Calculated properties

Compound & Symmetry & Theory & Absorption of a small sphere in water (400 to 700 nm) [μm²/μm³] & Absorption of a small sphere in water (700 to 1350 nm) [μm²/μm³] \\
\hline
Ga4Sc2Y & Immm & r²SCAN & 19 & 5.6 \\
In8RhCa2 & P4/mmm & r²SCAN & 14 & 2.8 \\
Ga3Co2 & P-3m1 & r²SCAN & 17 & 8.5 \\
Sn4Cu3RhSr2 & P-4m2 & r²SCAN & 26 & 4.7 \\
V3Fe2 & P4/mmm & r²SCAN & 11 & 4.9 \\
Ta2Nb2Tc & I4/mmm & r²SCAN & 11 & 4.8 \\
AlFeHf4 & P4/mcc & r²SCAN & 17 & 5.9 \\
Ag2SrSi2 & I4/mmm & r²SCAN & 18 & 12 \\
Cu4Zn3 & R-3 & r²SCAN & 32 & 0.44 \\
IrNiTa & Cmcm & r²SCAN & 12 & 4.7 \\
PtBa2Si3 & Fmmm & r²SCAN & 15 & 8.5 \\
ordered Cu2In0.5Ga0.5 & F-43m & r²SCAN & 14 & 2.2 \\